{"compound": "Fe6Cu3PdNi2", "space_group": "P4/mmm, tetragonal", "method": "r²SCAN", "volume of the unit cell (12 atoms) [Å³]": 143.1, "volume per atom [Å³]": 11.92}
{"compound": "Pb3Ge5", "space_group": "Pmm2, orthorhombic", "method": "r²SCAN", "volume of the unit cell [Å³]": 235.2, "number of atoms in the cell": 8}
{"compound": "Fe5Ga2Si", "space_group": "P4/mmm, tetragonal", "method": "r²SCAN", "volume of the unit cell [Å³]": 97.04, "number of atoms in the cell": 8}
{"compound": "Ba2Al3InO8", "space_group": "P3", "method": "PBEsol+D3(BJ)", "volume of the unit cell (14 atoms) [Å³]": 216.7}
{"compound": "Gd3Cd7", "space_group": "Cmmm, orthorhombic", "method": "MACE-MPA-0 (machine-learned potential)", "volume of the unit cell [Å³]": 494.2, "number of formula units Z": 2}
{"compound": "MnGa4", "space_group": "Im-3m, cubic", "method": "PBE0", "volume of the unit cell [Å³]": 179.5, "number of formula units Z": 2}
{"compound": "ScZrNi2", "space_group": "P4/mmm, tetragonal", "method": "r2SCAN+rVV10", "volume of the unit cell [Å³]": 64.05, "number of formula units Z": 1}
{"compound": "AgV4S8", "space_group": "C2/m, monoclinic", "method": "r²SCAN", "volume of the unit cell (Z = 2) [Å³]": 493.2}
{"compound": "Pd6InPb", "space_group": "P4/mmm", "method": "r²SCAN", "volume of the unit cell (8 atoms) [Å³]": 132.1}
{"compound": "Co4HfTaSi4", "space_group": "Cmmm, orthorhombic", "method": "RPBE", "volume of the unit cell [Å³]": 266.3, "number of formula units Z": 2}
{"compound": "CrMoO6", "space_group": "P4/n, tetragonal", "method": "GGA-PBEsol", "volume of the unit cell (Z = 2) [Å³]": 208.1, "volume per atom [Å³]": 13.01}
{"compound": "Pb3Zn4S7", "space_group": "Cm, monoclinic", "method": "HSE", "volume of the unit cell (Z = 2) [Å³]": 709.5}